DFT results

crystal; space group; method; remark; result
trigonal Tl2MgTe2; P-3m1; r2SCAN+rVV10; -; total spin moment per formula unit 0.00 μB
TeI2; Pbca; r2SCAN+rVV10; -; net magnetic moment per formula unit 0.00 μB
tetragonal Na3Li7S5; I4mm; r2SCAN+rVV10; -; net magnetic moment 0.00 μB/formula unit
monoclinic WAs2O7; C2; r2SCAN+U; -; magnetic moment per formula unit 0.00 μB
CsSnBr3; P4/mbm; r2SCAN+rVV10; -; total magnetic moment 0.00 μB/formula unit
monoclinic CoNi5; P2/m; PBEsol+SOC; another spin order may be lower; magnetic moment 4.70 μB per formula unit
rhombohedral MnCoF6; R-3; r2SCAN+rVV10; -; total magnetic moment 0.00 μB per formula unit
rhombohedral Ba3Pt2O9; R-3c; r2SCAN; -; magnetic moment 4.00 μB/formula unit